Computed values

Ni3Cu (I4/mmm) by DFT (r2SCAN) -> plasma frequency 5.49 eV, rms Fermi velocity 3.77 ×10⁵ m/s, resistivity times mean free path 8.40 ×10⁻¹⁶ Ω m², lowest plasma frequency 5.30 eV, highest plasma frequency 5.58 eV, resistivity times mean free path along best axis 8.14 ×10⁻¹⁶ Ω m²
Hf2ZrBi (P4/mmm) by DFT (r2SCAN) -> plasma frequency 3.46 eV, rms Fermi velocity 3.31 ×10⁵ m/s, resistivity times mean free path 14.4 ×10⁻¹⁶ Ω m², lowest plasma frequency 3.34 eV, highest plasma frequency 3.69 eV, resistivity times mean free path along best axis 13.9 ×10⁻¹⁶ Ω m²
MnCoB (Fmmm) by DFT (r2SCAN) -> plasma frequency 3.11 eV, rms Fermi velocity 3.11 ×10⁵ m/s, resistivity times mean free path 16.5 ×10⁻¹⁶ Ω m², lowest plasma frequency 2.51 eV, highest plasma frequency 4.01 eV, resistivity times mean free path along best axis 10.2 ×10⁻¹⁶ Ω m²
HfFe (Pm-3m) by DFT (r2SCAN) -> plasma frequency 3.62 eV, rms Fermi velocity 4.81 ×10⁵ m/s, resistivity times mean free path 19.5 ×10⁻¹⁶ Ω m²